First-principles data

* Sn2ZrS3Se3 [No. 8]: r²SCAN+D3(BJ) volume of the conventional unit cell (18 atoms) 445.7 Å³
* In4NPSb2 [No. 160]: GGA-PBE volume of the conventional unit cell (hexagonal axes) 693.2 Å³, number of atoms in the cell 24
* In3NP2 [P3m1]: PET-OMAD-S (machine-learned potential) volume of the conventional unit cell 131.5 Å³, number of atoms in the cell 6, volume per atom 21.92 Å³
* NiRuCo4 [No. 187]: MACE-MPA-0 (machine-learned potential) volume of the conventional unit cell 69.04 Å³, number of formula units Z 1
* uzonite (As4S5): MACE-MPA-0+D3(BJ) (machine-learned potential) volume of the conventional unit cell 455.5 Å³, number of atoms in the cell 18
* Be5Cd2S7 [No. 160]: PET-OMat-S (machine-learned potential) volume of the conventional unit cell (hexagonal axes, 42 atoms) 730.4 Å³, volume per atom 17.39 Å³
* InScN2 [No. 115]: PET-OMat-S+D3(BJ) (machine-learned potential) volume of the conventional unit cell 60.11 Å³, number of atoms in the cell 4
* PtNa6F12 [No. 2]: r²SCAN volume of the conventional unit cell (19 atoms) 256.5 Å³, volume per atom 13.50 Å³
* henmilite (Ca2CuB2O12H12): r²SCAN volume of the conventional unit cell 243.0 Å³, number of formula units Z 1
* RhPtAgAl [F-43m]: PET-OMat-S (machine-learned potential) volume of the conventional unit cell (Z = 4) 247.1 Å³
* Ba2Pd4In3Sn [P-4m2]: r²SCAN volume of the conventional unit cell (10 atoms) 246.8 Å³
* Co2FeAl [Fm-3m]: SevenNet-0 (machine-learned potential) volume of the conventional unit cell (Z = 4) 185.6 Å³
* Au5Ag6Pd [No. 12]: r²SCAN volume of the conventional unit cell 411.1 Å³, number of formula units Z 2
* SnAu4Sc [No. 216]: HSE06 volume of the conventional unit cell 477.4 Å³, number of atoms in the cell 24
* Pd4SiGe3 [No. 107]: GGA-PBE volume of the conventional unit cell 251.9 Å³, number of atoms in the cell 16, volume per atom 15.75 Å³
* NiO2 [No. 64]: r²SCAN+rVV10 volume of the conventional unit cell 117.4 Å³, number of atoms in the cell 12
* CuS [No. 131]: r²SCAN volume of the conventional unit cell (4 atoms) 71.36 Å³, volume per atom 17.84 Å³
* Zn3Hg2TeS2Se2 [No. 6]: GGA-PBE volume of the conventional unit cell 519.5 Å³, number of atoms in the cell 20, volume per atom 25.98 Å³
* SnCo3Si [No. 38]: r²SCAN volume of the conventional unit cell (Z = 8) 588.0 Å³
* MgP2O6 [No. 162]: LDA volume of the conventional unit cell (Z = 1) 76.80 Å³
* W3V2N5 [No. 187]: PET-OMat-S (machine-learned potential) volume of the conventional unit cell 97.15 Å³, number of atoms in the cell 10
* Al2CaC2 [No. 164]: optPBE-vdW volume of the conventional unit cell (5 atoms) 65.87 Å³, volume per atom 13.17 Å³
* defect chalcopyrite Ga2HgS4 [No. 82]: GGA-PBE volume of the conventional unit cell 331.8 Å³, number of atoms in the cell 14
* rock-salt SnSe [Fm-3m]: GGA-PBE volume of the conventional unit cell (8 atoms) 228.3 Å³